Computed values

AcCuTe2 (actinium copper telluride) [P21/c] | r2SCAN+rVV10 | total spin moment per formula unit: 0.00 μB